Computed values

DFT-r2SCAN run on VCoRu2 (space group P4/mmm, No. 123) finished: volume-specific absorption cross-section σ_abs/V of a small sphere in H₂O (400–700 nm) = 6.8 μm²/μm³, volume-specific absorption cross-section σ_abs/V of a small sphere in H₂O (700–1350 nm) = 2.4 μm²/μm³
DFT-r2SCAN run on Rb2KIrH6 (space group Fm-3m, No. 225) finished: energy above the convex hull = 0.0 meV per atom, cohesive energy (E_coh) = 2.80 eV per atom, crystal density = 4.34 g/cm^3, SOC-corrected formation energy = -0.454 eV per atom
DFT-r2SCAN run on RaCa2O3 (space group P-3m1, No. 164) finished: atomic volume = 17 Å³/atom
DFT-r2SCAN run on Sc3Cu2Ga2 (space group Immm, No. 71) finished: electric field gradient (EFG) Vzz at copper nuclei = 7.27 ×10²¹ V/m², EFG asymmetry parameter η at the Cu site = 0.15, abs(CQ) for Cu = 38.7 MHz, max. NQR freq. (Cu) = 19.4 MHz, electric field gradient (EFG) Vzz at gallium nuclei = 10.3 ×10²¹ V/m², EFG asymmetry parameter η at the Ga site = 0.46
HSE06+SOC run on Zn2(BO3)(OH) (space group P2_1, No. 4), electrons finished: maximum PF/τ at 300 K = 2.9 ×10¹⁰ W/(m K² s), maximum PF/τ at 600 K = 8.1 ×10¹⁰ W/(m K² s), maximum PF/τ at 900 K = 15 ×10¹⁰ W/(m K² s)
r2SCAN+rVV10 run on Y4GeBi2Se (space group P2/m, No. 10) finished: density of states at the Fermi level with spin-orbit coupling = 0.14 per eV per atom
DFT-r2SCAN run on Sr2PtInGaAs3 (space group P3m1, No. 156) finished: atomic volume = 26 Å³/atom
rVV10 run on VPt2S6 (space group R-3, No. 148), AFM stacking of FM (10-10) layers finished: highest spin magnetic moment among all atomic sites = 1.165 μB
DFT-r2SCAN run on Pa2Pt4BeSi3 (space group P-4m2, No. 115) finished: 6d orbital population per Pa atom (occupied states) = 3.1, band center ε_6d − EF of occupied Pa states = -3.31 eV, 5f orbital population per Pa atom (occupied states) = 1.6, band center ε_5f − EF of occupied Pa states = -1.37 eV, 5d orbital population per Pt atom (occupied states) = 8.8, band center ε_5d − EF of occupied Pt states = -4.58 eV
MACE-MPA-0 (machine-learned potential) run on Sm2Cu2In (space group Cmmm, No. 65) finished: GH = 26.22 GPa, polycrystalline Young's modulus (Hill) = 68.55 GPa, polycrystalline Poisson's ratio ν (Hill average) = 0.307, longitudinal sound velocity vl (polycrystalline) = 3.440 km s⁻¹, isotropic aggregate VS = 1.816 km s⁻¹, Debye temperature derived from elastic moduli = 213.6 K
r2SCAN+U run on Sr5Pu5O18 (space group P-1, No. 2) finished: magnetization M = 0.0 μ_B/atom
r2SCAN+rVV10 run on Al(111)/hexagonal CdSe(11-20) interface finished: shortest interatomic distance across the interface = 2.51 angstrom, dipole-induced potential shift at the interface = -0.44 eV
r2SCAN+rVV10 run on Nd[B(OH)4](SO4)·2H2O (space group P2_1/m, No. 11) finished: minimum hydrogen–oxygen bond distance d_min = 0.97 angstrom, minimum boron–oxygen bond distance d_min = 1.46 angstrom, minimum sulfur–oxygen bond distance d_min = 1.46 angstrom, minimum neodymium–oxygen bond distance d_min = 2.41 angstrom
GW (G₀W₀@r2SCAN) run on CuInSi2O6 (space group R3, No. 146), +1% (0001) biaxial strain finished: computed E_gap = 2.1 eV
r2SCAN+U run on Ac2CoPuO8 (space group P-1) finished: energy above the convex hull = 96 meV per atom, crystal density = 8.07 g/cm^3, SOC-corrected formation energy = -2.775 eV per atom
GW (G₀W₀@HSE06) run on Rb2Ge2Se5 (space group C2/c, No. 15) finished: computed E_gap = 3.5 eV